DFT results

We ran DFT-r2SCAN on SrY2Au2 (P4/mbm) and found that its T_vis of a 10 nm film is 39 %, its width of the hyperbolic frequency range is 0.00 eV and its mean imaginary part of the interband dielectric function from 800 to 2500 nm is 37.
We ran DFT-r2SCAN on AcPtH2 (R-3m) and found that its T_vis of a 10 nm film is 79 %, its width of the hyperbolic frequency range is 0.00 eV and its mean imaginary part of the interband dielectric function from 800 to 2500 nm is 11.
We ran DFT-r2SCAN on LaIrSiN (P4/nmm) and found that its T_vis of a 10 nm film is 52 %, its width of the hyperbolic frequency range is 0.00 eV and its mean imaginary part of the interband dielectric function from 800 to 2500 nm is 1.5.
We ran r2SCAN+rVV10 on Y3Te2S (I4/mmm) and found that its T_vis of a 10 nm film is 61 %, its width of the hyperbolic frequency range is 0.54 eV and its mean imaginary part of the interband dielectric function from 800 to 2500 nm is 20.
When Sr3Ag8 (Immm) is calculated with DFT-r2SCAN, the T_vis of a 10 nm film is 42 %, the width of the hyperbolic frequency range is 0.00 eV and the mean imaginary part of the interband dielectric function from 800 to 2500 nm is 31.
We ran r2SCAN+U on RbV3F9 (P6/mmm) and found that its T_vis of a 10 nm film is 100 %, its width of the hyperbolic frequency range is 0.46 eV and its mean imaginary part of the interband dielectric function from 800 to 2500 nm is 0.37.
We ran DFT-r2SCAN on ZnSbF6 (R-3) and found that its T_vis of a 10 nm film is 99 %, its width of the hyperbolic frequency range is 0.13 eV and its mean imaginary part of the interband dielectric function from 800 to 2500 nm is 0.00.
When HfZr2TaN4 (P2/m) is calculated with DFT-r2SCAN, the T_vis of a 10 nm film is 50 %, the width of the hyperbolic frequency range is 0.00 eV and the mean imaginary part of the interband dielectric function from 800 to 2500 nm is 22.
We ran DFT-r2SCAN on Cs3RbTl2F9 (P-3m1) and found that its T_vis of a 10 nm film is 94 %, its width of the hyperbolic frequency range is 0.73 eV and its mean imaginary part of the interband dielectric function from 800 to 2500 nm is 0.45.
When K2TlTeS (P21/m) is calculated with r2SCAN+rVV10, the T_vis of a 10 nm film is 76 %, the width of the hyperbolic frequency range is 1.42 eV and the mean imaginary part of the interband dielectric function from 800 to 2500 nm is 0.53.